DFT results

1. (1 3 1) WReB surface [Fmmm, no. 69]: r²SCAN surface energy γ 2.89 J/m^2
2. Ag14ZnSb [Amm2]: r²SCAN bare plasma frequency ωpl 5.21 eV, rms Fermi velocity ⟨v_F²⟩^(1/2) 8.65 ×10⁵ m/s, ρ·λ 17.2 ×10⁻¹⁶ Ω m², min. plasma freq. 4.55 eV, maximum plasma frequency 5.70 eV, figure of merit ρλ along the optimal transport axis 15.3 ×10⁻¹⁶ Ω m²